crystal, space group, functional, formation energy from the elements [eV per atom]
Lu2TiO5, Cmcm, r²SCAN, -3.6